- B2 AuMg: CHGNet 0.3.0 (machine-learned potential) unit-cell volume (Z = 1) 36.26 Å³
- S3Sn2Te in C2: PBEsol unit-cell volume 362.6 Å³, number of formula units Z 2
- SiGe in Cm: GFN1-xTB (tight binding) unit-cell volume (16 atoms) 369.5 Å³
- YBi3O4Se2 in Amm2: PBEsol unit-cell volume (20 atoms) 358.0 Å³
- ordered Sn0.5Ge0.25Si0.25O2 in Cmmm: MACE-MPA-0 (machine-learned potential) unit-cell volume 255.5 Å³, number of atoms in the cell 24
- SmMn2 in Cmcm: r²SCAN unit-cell volume (Z = 8) 491.3 Å³
- Ba3Ir2O9 in P63/mmc: r²SCAN unit-cell volume (Z = 4) 838.9 Å³
- rock-salt NaCl: optB86b-vdW unit-cell volume 177.0 Å³, number of atoms in the cell 8
- SbSc4Te4 in C2/m: r2SCAN+rVV10 unit-cell volume 497.2 Å³, number of atoms in the cell 18, volume per atom 27.62 Å³
- pyrochlore yttrium dititanate: PBEsol unit-cell volume (88 atoms) 1014 Å³
- BeCaP2Se3Te3 in P1: HSE06+D3 unit-cell volume (10 atoms) 290.8 Å³
- Li9N2P in R-3m: r2SCAN+D3(BJ) unit-cell volume (hexagonal axes, Z = 3) 482.4 Å³